Simulation summary

[r²SCAN] ordered Hf0.5Ti0.5W7 (space group Cmmm, no. 65): volume-normalized absorption cross section of a small nanosphere in water (400–700 nm) = 12 μm²/μm³, volume-normalized absorption cross section of a small nanosphere in water (700–1350 nm) = 4.1 μm²/μm³
[r²SCAN] Pb2SnS2Te (space group P3m1, no. 156), neutral Te-on-Pb antisite defect (TePb) (site 2 of 4), 36-atom cell, chemical potentials of the pure elements (remark: doubtful: the cell's symmetry or starting geometry may have kept it from a lower structure): energy of formation = 1.65 eV
[HSE06] davemaoite (calcium metasilicate) (space group Pm-3m, no. 221), substitutional Sb on the Ca site (SbCa), 1-in-8 replacement: total spin magnetic moment of the cell = 1 μ_B, max. atomic spin moment m_s = 0.692 μ_B
[HSE06] La2NIBr2 (space group C2/m, no. 12): calculated direct gap E_g^dir = 2.88 eV, bandgap calculated with spin–orbit coupling (SOC) = 2.66 eV, calculated smallest direct gap including spin–orbit coupling (SOC) = 2.72 eV